Computed values

Compound & Space group & System & experiment & Theory & Remark & Magnetic moment per atom [μ_B/atom] \\
\hline
PbMoF6 & P312 & uniaxial strain ∥ [0001]: -1.5% & - & DFT-HSE06 & - & 0.25 \\
Co4Ti3Fe & Im-3m & on the lattice of Co4Mn3Fe & - & DFT-r2SCAN & - & 0.91 \\
LiMn2TiO6 & P1 & - & - & r2SCAN+U & - & 0.70 \\
MgCdZn2Te4 & I-4 & - & - & DFT-r2SCAN & - & 0.00 \\
Cd2OSe & I-42d & - & - & DFT-r2SCAN & - & 0.00 \\
Mn13(As3O6)4(OH)14 & P-1 & - & - & r2SCAN+U+rVV10 & the magnetic order is undecided & 0.06 \\
CaCd4In & P6/mmm & - & - & DFT-r2SCAN & - & 0.00 \\
LiFeBr4 & I-4 & - & - & r2SCAN+U+rVV10 & - & 0.00 \\
In32GeBi30Te & P4mm & - & - & r2SCAN+rVV10 & - & 0.00 \\
Sc4As4S3 & P-3m1 & - & - & DFT-r2SCAN & - & 0.00 \\
Ba8EuB6N12 & Pm-3m & - & - & DFT-r2SCAN & - & 0.26 \\
low-temperature tetragonal La2NiO4 & - & - & - & r2SCAN+U & - & 0.00 \\
V3WMn2 & P4/mmm & - & - & DFT-r2SCAN & - & 0.00 \\
SrCaFeGeO6 & F-43m & with the lattice vectors of SrCaFeSnO6 & - & AM05 & - & 0.40 \\
bcc K & - & - & - & r2SCAN+rVV10 & - & 0.00 \\
TlCrO3 & Pnma & - & - & r2SCAN+U+rVV10 & - & 0.00 \\
Ti3Nb3Sb2 & Pmm2 & - & - & DFT-r2SCAN & - & 0.00 \\
Gd2Hg & I4/mmm & - & - & DFT-r2SCAN & - & 5.38 \\
HfTiIr2Pt4 & I4/mmm & - & - & DFT-PBEsol & - & 0.00 \\
Cu3Ta2O8 & P-1 & - & - & r2SCAN+U & - & 0.00 \\
LaHI2 & P6_3/mmc & - & - & r2SCAN+rVV10 & - & 0.00 \\
TiMnO4 & P2_1/c & - & - & LMBJ & - & 0.00 \\
GdSiO & R-3m & - & - & DFT-r2SCAN & - & 0.00 \\
Li8RhO6 & R-3 & - & - & DFT-r2SCAN & - & 0.00 \\
Nb4WCN4 & Amm2 & - & - & DFT-r2SCAN & - & 0.00 \\
SrCo6Ga12 & R-3m & - & - & DFT-r2SCAN & - & 0.00 \\
FePd3 & Pmmn & AFM ↑↓↑↓ & FePd3 (Cu3Au type, Pm-3m): saturation moment per atom = 1 μB (approximate value) & DFT (LDA) & - & 0.00 \\
RaO & P6_3/mmc & - & - & DFT-r2SCAN & - & 0.00 \\
CrGe2O6 & P42/mnm & - & - & r2SCAN+U & the magnetic order is undecided & 0.00 \\
Cr2(PO4)3 & P2_1/c & - & - & r2SCAN+U & - & 0.18 \\
sulvanite-type Cu3NbTe4 & - & - & - & r2SCAN+rVV10 & - & 0.00 \\
WFe5Ir6 & Immm & - & - & DFT-r2SCAN & - & 0.00 \\